Simulation summary

V3W2 (No. 166) by DFT (r2SCAN) -> unit cell volume (hexagonal axes, Z = 3) 214.8 Å³
Mg2MoO5 (No. 63) by MACE-MPA-0 (machine-learned potential) -> unit cell volume 396.7 Å³, number of formula units Z 4, volume per atom 12.40 Å³
thortveitite (scandium pyrosilicate) by MACE-MPA-0 (machine-learned potential) -> unit cell volume 261.1 Å³, number of formula units Z 2
CaAgSbO4 (No. 82) by MACE-MPA-0 (machine-learned potential) (remark: doubtful: it relaxed to a cell whose proportions differ from the given one's by over 8%) -> unit cell volume (14 atoms) 291.8 Å³
Sr2HfSnO6 (No. 87) by LDA+U -> unit cell volume (20 atoms) 261.4 Å³, volume per atom 13.07 Å³
ReAl6 (No. 63) by MACE-MPA-0 (machine-learned potential) -> unit cell volume (Z = 4) 450.0 Å³, volume per atom 16.07 Å³
Zr3N2 (No. 167) by DFT (PBEsol) -> unit cell volume (hexagonal axes) 422.9 Å³, number of formula units Z 6
NiPtAg12 (No. 2) by EAM (force field) -> unit cell volume (14 atoms) 229.5 Å³, volume per atom 16.39 Å³
SiTeS4 (No. 14) by r²SCAN+rVV10 -> unit cell volume 600.0 Å³, number of atoms in the cell 24, volume per atom 25.00 Å³
CH4O2Se (No. 2) by r²SCAN+D4 -> unit cell volume 163.5 Å³, number of atoms in the cell 16
rutile-type palladium difluoride (No. 136) by DFT (PBEsol) -> unit cell volume 81.12 Å³, number of formula units Z 2
Hg2Zn3O5 (No. 5) by r²SCAN+rVV10 -> unit cell volume 281.6 Å³, number of formula units Z 2